Computed values

monoclinic Gd2O6S in C2/c, monoclinic
functional: r2SCAN
volume of the conventional unit cell: 439.9 Å³
number of atoms in the cell: 36
volume per atom: 12.22 Å³

paraelectric hexagonal GaYO3
functional: PBEsol
volume of the conventional unit cell (Z = 2): 122.8 Å³

trigonal La2SeS2 in P-3m1, trigonal
functional: r2SCAN
volume of the conventional unit cell (5 atoms): 141.1 Å³
volume per atom: 28.21 Å³

VCoB in Pnma
functional: PBEsol
volume of the conventional unit cell: 110.6 Å³
number of atoms in the cell: 12

trigonal NiV2 in P-3m1, trigonal
functional: PBEsol
volume of the conventional unit cell: 72.23 Å³
number of formula units Z: 2
volume per atom: 12.04 Å³

monoclinic NbTaBiAlO8 in P2, monoclinic
functional: r2SCAN
volume of the conventional unit cell: 142.9 Å³
number of atoms in the cell: 12

LiYNiSi in F-43m
functional: LDA
volume of the conventional unit cell (16 atoms): 227.2 Å³

Li2BaGa2 in I4/mmm
functional: RPBE
volume of the conventional unit cell (10 atoms): 255.7 Å³

orthorhombic Hf2ZrC2 in Immm, orthorhombic
functional: PBEsol
volume of the conventional unit cell (Z = 2): 148.6 Å³

monoclinic Zr2TiS6 in C2/m, monoclinic
functional: r2SCAN+D3(BJ)
volume of the conventional unit cell: 388.1 Å³
number of atoms in the cell: 18

Li2InO2F in Pmmn
functional: r2SCAN
volume of the conventional unit cell: 122.4 Å³
number of formula units Z: 2

cubic SnAgCa2 in Fm-3m, cubic
functional: rev-vdW-DF2
volume of the conventional unit cell: 417.9 Å³
number of atoms in the cell: 16
volume per atom: 26.12 Å³

SrNiAlSi2 in P4/nmm
functional: r2SCAN
volume of the conventional unit cell (10 atoms): 176.3 Å³
volume per atom: 17.63 Å³

triclinic Sn15CrBi16O56 in P-1, triclinic
functional: r2SCAN
volume of the conventional unit cell: 1208 Å³
number of atoms in the cell: 88

orthorhombic TiGe2 (titanium digermanide) in Cmcm, orthorhombic
functional: r2SCAN
volume of the conventional unit cell: 192.8 Å³
number of formula units Z: 4

monoclinic LaPSe in P2_1/m, monoclinic
functional: r2SCAN
volume of the conventional unit cell (12 atoms): 302.2 Å³